Computed values

Formula  Space group  Method  Mean imaginary part of the interband dielectric function from 800 to 2500 nm
BaIr4Sn6  I-42m  DFT (r2SCAN)  8.3